We ran r²SCAN on Ru2GaSn (space group P4/mmm, #123) and found that its nearest neighbours (Ru–Ga) is 2.69 Å and its nearest neighbours (Ru–Sn) is 2.69 Å.
We ran r²SCAN on Al-site Nb in L12 trinickel aluminide (1/8 substitution) and found that its substitution energy is 0.36 eV.
We ran r2SCAN + spin-orbit coupling on hole-type charge carriers in DyRh3Si2 (space group P6/mmm, #191) (remark: The undoped crystal's own electrons and holes change the coefficient by 10 μV/K or more up to 10²¹ per cm³ at 300 K, up to 10²¹ at 600 K and up to 10²¹ at 900 K, and the second set's often at heavier doping and lower temperature too. Those values, of which some even have their sign reversed, hang on the overlap, and on giving electrons and holes the same relaxation time) and found that its Seebeck coefficient at 300 K (doping 1e+18 per cm³) is -3 μV/K, its Seebeck coefficient at 300 K (doping 1e+19 per cm³) is -3 μV/K, its Seebeck coefficient at 300 K (doping 1e+20 per cm³) is -2 μV/K and its Seebeck coefficient at 300 K (doping 1e+21 per cm³) is 0 μV/K.
We ran r2SCAN+rVV10 on Ba2SnTeSe5 (space group Cmc21) and found that its band centre from the Fermi level (filled shells, Te 5s) is -11.85 eV, its electrons per atom (filled shells, Te 5p) is 3.6, its electrons per atom (filled shells, Se 4p) is 4.8 and its band centre from the Fermi level (filled shells, Se 4p) is -2.65 eV.
We ran r²SCAN on MgNbB4 (space group P6/mmm, #191) and found that its interband ε2 (3 eV) is 11 and its interband ε2 (5 eV) is 9.5.
When Fe3Pd2Pt (space group Cmmm, #65) is calculated with r²SCAN, the unscreened plasma energy of free electrons is 6.40 eV, the least unscreened plasma energy over polarisations is 6.23 eV, the plasmonic quality −ε1/ε2 at 633 nm is 0.28, the sunlight absorbed by an opaque piece is 36 %, the daylight through a 10 nm film is 19 % and the width of hyperbolic range is 0.00 eV.
We ran HSE06 with spin-orbit coupling where it matters, averaged at 300 K, over all directions on Ba3Mg2Cd4As6 (space group I4/mmm) (carriers: both) and found that its mean hole mass in HSE06 is 0.52 mₑ.
When La8Zn2Ga (space group C2/m, #12) is calculated with r²SCAN, the field gradient Vzz (Zn) is 0.60 ×10²¹ V/m², the field gradient's asymmetry (Zn) is 0.45, the quadrupole coupling size (Zn) is 1.76 MHz, the highest NQR line (Zn) is 0.510 MHz, the field gradient Vzz (Ga) is -1.72 ×10²¹ V/m² and the field gradient's asymmetry (Ga) is 0.06.
When Pb3Zr2TiO9 (space group P3m1, #156) is calculated with r²SCAN, the nearest neighbours (Ti–O) is 1.89 Å, the nearest neighbours (Zr–O) is 2.01 Å and the nearest neighbours (Pb–O) is 2.41 Å.
We ran LDA (VWN) on CoCu2Al3 (space group P-3m1, #164) and found that its density of states within about 0.2 eV of the Fermi level is 0.289 states/eV per atom.
When Mg5Ga2 on top of Si(111) is calculated with r²SCAN, the interface energy is 0.54 J/m².
We ran r2SCAN with HSE06 band edges on Ga-site Mg in NaLaGa4S8 (space group Fddd, #70) (Wyck. 32h, x/a = 0.09, y/b = 0.3, z/c = 0.25) and found that its zero phonon line (electron capture at charge 0) is 2.57 eV, its relaxation energy (electron capture at charge 0) is 0.65 eV, its mean phonon energy (electron capture at charge 0) is 27 meV, its lower bound on the Huang Rhys factor (electron capture at charge 0) is 24.4, its classical barrier to nonradiative capture (electron capture at charge 0) is 1.41 eV and its emission peak if radiative (electron capture at charge 0) is 1.92 eV.